Simulation summary

crystal & space group & system & theory & thermopower S with 1e+18 carriers/cm³ at 600 K [μV K⁻¹] & thermopower S with 1e+19 carriers/cm³ at 600 K [μV K⁻¹] & thermopower S with 1e+20 carriers/cm³ at 600 K [μV K⁻¹] & thermopower S with 1e+21 carriers/cm³ at 600 K [μV K⁻¹] \\
\hline
YBiSn2O7 & Imma & electrons & r2SCAN + SOC & -550 & -354 & -180 & -74 \\